Simulation summary

| Formula | Symmetry | System | Method | Remark | Result |
|---|---|---|---|---|---|
| CuS(0001) (P63/mmc) covered by Cr(111) (Im-3m) | - | - | r2SCAN+rVV10 | - | work of separation (WoS) 3.55 J m-2; shortest distance across the interface 2.33 Å; contact potential difference V_CPD 0.11 eV |
| rhombohedral Rb31Ga(BF4)2Br24Cl6 | R3m | - | r2SCAN+rVV10 | - | heat of formation -2.2 eV atom⁻¹ |
| monoclinic Sr3ScP3 | P21/c | O substituting for P (OP), site 4e at 0.38 0.08 0.66 | r2SCAN+rVV10 with HSE06 band edges | - | FWHM at 300 K of the luminescence from hole capture by a centre of charge 0 0.42 eV |
| monoclinic Y6C3Se2 | C2/m | - | r2SCAN | - | 4d-projected local density of states at the Fermi level per eV per yttrium atom 0.53; 2p-projected local density of states at the Fermi level per eV per carbon atom 0.041; 4p-projected local density of states at the Fermi level per eV per selenium atom 0.031 |
| orthorhombic ZrNiH3 | Cmcm | electron transport | r2SCAN+SOC | The undoped crystal's own electrons and holes change the coefficient by 10 μV/K or more up to 10²¹ per cm³ at 300 K, up to 10²¹ at 600 K and up to 10²¹ at 900 K, and the second set's often at heavier doping and lower temperature too. Those values, of which some even have their sign reversed, hang on the overlap, and on giving electrons and holes the same relaxation time. r2SCAN can close a real gap | Seebeck coefficient S at T = 300 K and doping concentration 1e+18 cm⁻³ 1 μV K⁻¹; Seebeck coefficient S at T = 300 K and doping concentration 1e+19 cm⁻³ 1 μV K⁻¹; Seebeck coefficient S at T = 300 K and doping concentration 1e+20 cm⁻³ 1 μV K⁻¹; Seebeck coefficient S at T = 300 K and doping concentration 1e+21 cm⁻³ 1 μV K⁻¹ |
| monoclinic Ca3Ac2PuN6 | C2/m | - | HSE06 | - | theoretical band gap 1.7 eV |
| Au(111) bonded to SnO2(101) (rutile type) | - | - | r2SCAN+rVV10 | - | interface spacing 2.13 Å |
| monoclinic C10H18O6Zn | P21/c | - | r2SCAN+rVV10 | - | 3d orbital population per Zn atom (occupied states) 10; Zn 3d-band center vs. VBM (occupied states) -3.91 eV; 1s orbital population per H atom (occupied states) 0.6; H 1s-band center vs. VBM (occupied states) -5.39 eV; 2p orbital population per C atom (occupied states) 2.7; C 2p-band center vs. VBM (occupied states) -4.93 eV |
| orthorhombic ordered Hf0.25Zr0.75Co | Pmmm | - | r2SCAN | metallic, and in good metals electrons carry most of the heat | bulk-to-shear modulus ratio 1.92; longitudinal wave speed cL 5.16 km/s; transverse speed of sound 2.86 km/s; average elastic wave velocity vm 3.19 km/s; Debye temperature 374 K; κ_min 0.94 W/(m K) |
| Cs2CuPuI6 | C2/m | - | r2SCAN+U | - | mean Bader charge on cesium atoms 0.86 e; mean Bader charge on copper atoms 0.38 e; mean Bader charge on plutonium atoms 1.77 e; mean Bader charge on iodine atoms -0.65 e |
| orthorhombic KVO2(SO4) | P212121 | - | r2SCAN | - | bulk-to-shear modulus ratio 1.90; longitudinal wave speed cL 4.16 km/s; transverse speed of sound 2.31 km/s; average elastic wave velocity vm 2.58 km/s; Debye temperature 319 K; κ_min 0.84 W/(m K) |
| Mg2HfIr3 | Cmmm | - | r2SCAN | - | 5d-projected local density of states at the Fermi level per eV per hafnium atom 0.23; 5d-projected local density of states at the Fermi level per eV per iridium atom 0.23 |
| orthorhombic gallium orthotantalate (GaTaO4) | Pbcn | - | r2SCAN | - | bulk modulus B0 252 GPa |
| tetragonal copper tungsten selenide (Cu2WSe4) | P-42m | - | r2SCAN+rVV10 | - | nearest-neighbour W–Se distance 2.36 Å; nearest-neighbour Cu–Se distance 2.41 Å |
| tetragonal Mg5Zn | P4/mmm | - | r2SCAN | - | shear modulus 15.0 GPa; Young's modulus (Y) 40.3 GPa; ν 0.34; crystallographic density Dx 2.48 g/cm^3; bulk modulus of elasticity 43.1 GPa; universal anisotropy index A^U 7.2 |
| orthorhombic CoZn | C2221 | (112) surface plane | r2SCAN | - | surface energy γ 1.8 J m-2 |